formula; symmetry; functional; V/N [Å3/atom]
Sc2Sn2O5; P21/c; r²SCAN+rVV10; 14.8